Computed values

| Compound | Method | Remark | Result |
|---|---|---|---|
| amorphous Ti62Hf30Ta8 oxide | r2SCAN+rVV10 | a learned potential made the glass; this method failed its lab check; its conductivities tend to be low | Allen-Feldman thermal conductivity at 100 K 0.414 W/(m K); Allen-Feldman thermal conductivity at 150 K 0.604 W/(m K); Allen-Feldman thermal conductivity at 200 K 0.750 W/(m K); Allen-Feldman thermal conductivity at 250 K 0.858 W/(m K); Allen-Feldman thermal conductivity at 400 K 1.04 W/(m K); Allen-Feldman thermal conductivity at 500 K 1.09 W/(m K) |
| a-Si-Ca-O-N (cation ratio Si:Ca = 72:28, N/(N+O) = 0.32) | r2SCAN+rVV10 | a learned potential made the glass; this method failed its lab check; its conductivities tend to be low | Allen-Feldman thermal conductivity at 600 K 1.11 W/(m K) |
| amorphous Al0.51Mg0.29Y0.2O0.936N0.28 | r2SCAN+rVV10 | a learned potential made the glass; this method failed its lab check; its conductivities tend to be low | Allen-Feldman thermal conductivity at 100 K 0.480 W/(m K); Allen-Feldman thermal conductivity at 150 K 0.726 W/(m K); Allen-Feldman thermal conductivity at 200 K 0.904 W/(m K); Allen-Feldman thermal conductivity at 250 K 1.03 W/(m K); Allen-Feldman thermal conductivity at 400 K 1.24 W/(m K); Allen-Feldman thermal conductivity at 500 K 1.30 W/(m K) |
| amorphous Ge29As22Te49 | r2SCAN+rVV10 | a learned potential made the glass; this method failed its lab check; its conductivities tend to be low | Allen-Feldman thermal conductivity at 600 K 0.143 W/(m K) |
| amorphous Ag6Te87Se7 | r2SCAN+rVV10 | a learned potential made the glass; this method failed its lab check; its conductivities tend to be low | Allen-Feldman thermal conductivity at 600 K 0.155 W/(m K) |
| amorphous P12Ge11As9Se68 | r2SCAN+rVV10 | a learned potential made the glass; this method failed its lab check; its conductivities tend to be low | Allen-Feldman thermal conductivity at 600 K 0.149 W/(m K) |